tetragonal Cu3Ru2 (I4/mmm, no. 139) by hybrid DFT (HSE06) → lowest Γ-point phonon frequency excluding acoustic modes (imaginary reported as negative) 84.71 1/cm
rhombohedral AuSr2P (R3m, no. 160) by hybrid DFT (HSE06) → mean atomic volume 32.5 Å³/atom